Pt₅PdHf₂ (Pbam, no. 55) by DFT-r2SCAN -> resistivity times mean free path along worst axis 75.0 ×10⁻¹⁶ Ω m²
CuCoMg₄La₂ (Amm2, no. 38) by DFT-r2SCAN -> resistivity times mean free path along worst axis 47.6 ×10⁻¹⁶ Ω m²
Rh₄La₂Ge₃Sb (P-4m2, no. 115) by DFT-r2SCAN -> resistivity times mean free path along worst axis 47.0 ×10⁻¹⁶ Ω m²
Ir₃Nb₂Ti (Cmmm, no. 65) by DFT-r2SCAN -> resistivity times mean free path along worst axis 15.5 ×10⁻¹⁶ Ω m²